Simulation summary

[r2SCAN] tetragonal Mn2B(332) slab: surface energy = 2.61 J/m2
[PBEsol] K2AuCoO4(010) slab [Amm2, no. 38], 11.1 Å film: surface energy = 0.21 J/m2
[r2SCAN] B2 YMg(001) slab: surface energy = 1.03 J/m2
[r2SCAN] ZrNi3Zn9(110) slab [C2/m, no. 12], no spin: surface energy = 1.57 J/m2
[r2SCAN] ZrNb3O6(11-20) slab [R-3, no. 148], top layer O, then O, NbO and NbO: surface energy = 1.31 J/m2
[PBEsol] A15 Nb3Al(321) slab [Pm-3n, no. 223]: surface energy = 2.38 J/m2
[r2SCAN] MnFeCo(105) slab [I4mm, no. 107]: surface energy = 2.23 J/m2
[r2SCAN] K2NiF4-type Ca2SiO4 [I4/mmm], (110) surface: surface energy = 1.20 J/m2
[r2SCAN+rVV10] Ti3Ru3AsP2(31-1) slab [Cm, no. 8]: surface energy = 2.15 J/m2
[r2SCAN] Y5Ni10Al2 [Imm2], (031) surface, no spin: surface energy = 1.57 J/m2
[r2SCAN+rVV10] RbKZn3Te4(010) slab [Ima2, no. 46]: surface energy = 0.35 J/m2
[r2SCAN+D4+SOC] GaAlAsSb(010) slab [Pmm2, no. 25], 6.3 Å film (remark: doubtful: it includes the strain energy of another functional's geometry): surface energy = 0.81 J/m2
[r2SCAN+U] AgFeV2O7(100) slab [P-1, no. 2], top layer O, then O and AgFe: surface energy = 0.53 J/m2
[r2SCAN] Mg2In5(51-1) slab [C2/c, no. 15]: surface energy = 0.42 J/m2
[r2SCAN+U+rVV10] In2Cr3F8(01-1) slab [P-1, no. 2], top layer In (out of InF), then F, F, Cr, InF, F, Cr, F, F (out of InF) and Cr: surface energy = 0.24 J/m2
[r2SCAN+rVV10] PbSn3Te4(110) slab [Pm-3m, no. 221], top layer half a plane of Sn2Te2, then PbSnTe2: surface energy = 0.40 J/m2
[r2SCAN] γ-P3N5(100) slab [Imm2, no. 44]: surface energy = 1.23 J/m2
[r2SCAN] Fe5Pt3(111) slab [Cmmm, no. 65]: surface energy = 2.08 J/m2
[r2SCAN+U] NiSO4(111) slab [Cmcm, no. 63]: surface energy = 0.71 J/m2
[r2SCAN] Sr4RhO6(11-20) slab [R-3c, no. 167], top layer 2 Sr, then 2 O: surface energy = 0.89 J/m2
[HSE06] LaNbO4(010) slab [P2/c, no. 13], 17.0 Å film: surface energy = 1.01 J/m2
[HISS+SOC] Ta2NbRu(110) slab [Fm-3m, no. 225], 13.5 Å film (remark: doubtful: it includes the strain energy of another functional's geometry): surface energy = 2.87 J/m2
[r2SCAN+U] FeMoF6(110) slab [P4122, no. 91]: surface energy = 0.41 J/m2
[r2SCAN] orthorhombic MnCoGe(210) slab: surface energy = 1.63 J/m2